{"compound": "CdZn7Se8", "space_group": "No. 216", "method": "r2SCAN + SOC", "undoped conductivity over relaxation time (900 K) [×10¹⁸ per Ω m s]": 0.00033}